GaHg2CuTeS3 (No. 8) by r²SCAN → average distance from Te to its 4 nearest neighbors 2.685 Å, average distance from S to its 4 nearest neighbors 2.459 Å